Simulation summary

formula	space group	method	result
ScNi3Al2	P6/mmm	r2SCAN	electronic density of states at the Fermi level N(E$_F$) 0.45 per eV per atom
monoclinic CuInSn$_2$SiN$_4$	No. 14	r2SCAN+rVV10	formation energy per atom -0.29 eV/atom